First-principles data

rhombohedral ordered Cd0.25Zn0.75Se0.5Te0.5 (space group R3m) by HSE -> unit cell volume (hexagonal axes) 659.8 Å³, number of atoms in the cell 24
tetragonal Ti5Te4 (space group I4/m) by r²SCAN -> volume of the unit cell 390.4 Å³, number of atoms in the cell 18
chalcopyrite CuFeS2 by HSE -> cell volume V 298.4 Å³, number of atoms in the cell 16, volume per atom 18.65 Å³
Ba2Pd3 (space group Cmce) by r²SCAN -> volume of the conventional unit cell 509.6 Å³, number of formula units Z 4
monoclinic Al2RhSe5 (space group P21/c) by r2SCAN+rVV10 -> unit cell volume 690.9 Å³, number of formula units Z 4, volume per atom 21.59 Å³
Ce2ZrO6 (space group C2/c) by r²SCAN -> unit cell volume (36 atoms) 456.8 Å³
tetragonal La4Ag3Au (space group P4/mmm) by GGA-PBEsol -> unit cell volume (8 atoms) 209.9 Å³
orthorhombic WPd2 (space group Immm) by HSE -> volume of the unit cell 88.17 Å³, number of atoms in the cell 6